Simulation summary

## TaVGa (Imma)
MACE-MPA-0 (machine-learned potential) results
frequency of the lowest Γ-point optical mode (negative values denote imaginary frequencies): 87.36 1/cm